Simulation summary

formula, space group, method, remark, bulk over shear modulus, longitudinal sound speed [km/s], transverse sound speed [km/s], mean sound speed [km/s], Debye temperature [K], minimum lattice thermal conductivity [W/(m K)]
TiRuAs, No. 46, r²SCAN, "metallic, and in good metals electrons carry most of the heat", 2.63, 6.01, 3.02, 3.39, 410, 1.1
LaY3, No. 166, r²SCAN, "metallic, and in good metals electrons carry most of the heat", 1.59, 3.67, 2.15, 2.38, 217, 0.41
Ca5C2Se, No. 8, r²SCAN, "metallic, and in good metals electrons carry most of the heat", 2.03, 4.63, 2.53, 2.82, 273, 0.57
Mn2RuIr9, No. 123, r²SCAN, "metallic, and in good metals electrons carry most of the heat", 1.58, 5.46, 3.20, 3.55, 439, 1.1
BaCoIn3, No. 221, r²SCAN, "metallic, and in good metals electrons carry most of the heat", 1.57, 3.80, 2.23, 2.47, 249, 0.53
Mg2Ga3Al3, No. 47, r²SCAN, "metallic, and in good metals electrons carry most of the heat", 2.54, 4.92, 2.50, 2.80, 322, 0.82
Li9Al4, C2/m, r²SCAN, "metallic, and in good metals electrons carry most of the heat", 1.11, 7.26, 4.64, 5.10, 593, 1.4
C4H10N4O6, P21/c, r2SCAN+rVV10, -, 2.35, 4.47, 2.33, 2.61, 382, 1.2
Li2LaTa2O7, No. 139, r²SCAN, "metallic, and in good metals electrons carry most of the heat", 1.57, 5.41, 3.17, 3.52, 458, 1.2
Y2GaTe, No. 63, r2SCAN+rVV10, "metallic, and in good metals electrons carry most of the heat", 1.57, 4.64, 2.72, 3.02, 303, 0.64
CoZr4S8, No. 12, r²SCAN, "metallic, and in good metals electrons carry most of the heat", 1.57, 5.12, 3.00, 3.33, 362, 0.83
zinc selenite, No. 14, r²SCAN, -, 2.21, 4.22, 2.24, 2.50, 307, 0.82
BaMg2BiSb, No. 156, r2SCAN+rVV10, -, 1.48, 3.77, 2.25, 2.49, 231, 0.45
Sc4BiSbTe2, No. 10, r2SCAN+rVV10, "metallic, and in good metals electrons carry most of the heat", 1.70, 4.42, 2.54, 2.82, 285, 0.61
Zn2Ga5Al2, No. 2, r²SCAN, "metallic, and in good metals electrons carry most of the heat", 5.57, 3.74, 1.42, 1.61, 185, 0.54
CaMgIn6, No. 187, r²SCAN, "metallic, and in good metals electrons carry most of the heat", 6.35, 2.87, 1.04, 1.18, 119, 0.32